Computed values

[HSE06+D3] rhombohedral ScSbTe3 in R3m, No. 160: cell volume V (hexagonal axes) = 434.2 Å³, number of atoms in the cell = 15